Computed values

DFT-PBEsol predicts that PtTe in P63mc has a resistivity at 300 K of a square wire 8 nm wide of 29.0 μΩ cm.
DFT-PBEsol gives barium indium oxide (BaInO) in Pmma a resistivity at 300 K of a square wire 8 nm wide of 35.4 μΩ cm.
DFT-PBEsol gives strontium palladium germanide (SrPd2Ge2) in I4/mmm a resistivity at 300 K of a square wire 8 nm wide of 33.5 μΩ cm.
DFT-PBEsol gives Zr5CSb3 in P6_3/mcm a resistivity at 300 K of a square wire 8 nm wide of 85.2 μΩ cm.